Calculated properties

The (011) face of TaBa3As3O in Pnma (outermost layer BaAs, subsurface BaAs and TaO, from the bulk band edges) was studied in HSE06 hybrid DFT, where its surface ionization potential equals 3.75 eV.
Within DFT-LDA, the (11-20) face of PtTlAsO6 in P312 (d_slab = 10.2 Å) is found to have a surface ionization potential of 7.05 eV.
The (010) face of orthorhombic NbBiO4 (outermost layer half a plane of Bi, subsurface O, from the bulk band edges) was studied in HSE06 hybrid DFT, where its surface ionization potential equals 5.91 eV.
The (100) face of SrO2 (strontium oxide) in Pa-3 was studied in r2SCAN meta-GGA, where its surface ionization potential equals 3.02 eV.
Within r2SCAN+rVV10, the (023) face of GeNTe in C2/m (outermost layer half a plane of Te, subsurface Ge, from the bulk band edges) is found to have a surface ionization potential of 4.30 eV.
The (101) face of Ba3TiS5 (barium titanium sulfide) in I4/mcm (outermost layer half a plane of S, subsurface Ba, from the bulk band edges) was studied in r2SCAN+rVV10, where its surface ionization potential equals 5.24 eV.
Within r2SCAN+rVV10, the (010) face of Y6IrI10 (yttrium iridium iodide) in P-1 (outermost layer I, subsurface I and Y, from the bulk band edges) is found to have a surface ionization potential of 4.05 eV.
The (001) face of BaCu3O4 (barium copper oxide) in Cmmm (outermost layer half a plane of Ba, subsurface Cu3O4, from the bulk band edges) was studied in HSE06 hybrid DFT, where its surface ionization potential equals 2.79 eV.